Simulation summary

r2SCAN+U predicts that Ba5Co5O14 (barium cobalt oxide) (C2, monoclinic) has a Curie temperature of 32 K, a mean field temperature of 43 K, a Curie Weiss temperature of 30 K, a magnon bandwidth of 19 meV, a spin wave stiffness of 29 meV Å² and an exchange stiffness of 0.32 pJ/m. r2SCAN predicts that MgNiRhO4 (magnesium nickel rhodium oxide) (Imma, orthorhombic) has a Curie temperature of 185 K, a mean field temperature of 256 K, a Curie Weiss temperature of -66 K and a magnon bandwidth of 358 meV. r2SCAN gives Mn1 O8 Pa1 Si2 (I-4m2, tetragonal) a Curie temperature of 81 K, a mean field temperature of 121 K, a Curie Weiss temperature of 121 K and a magnon bandwidth of 30 meV. r2SCAN+U predicts that CsMgMoF6 (cesium magnesium molybdenum fluoride) (Imma, orthorhombic) has a Curie temperature of 1.2 K, a mean field temperature of 4.3 K, a Curie Weiss temperature of 4.3 K, a magnon bandwidth of 1.4 meV, a spin wave stiffness of 0.79 meV Å² and an exchange stiffness of 0.01 pJ/m.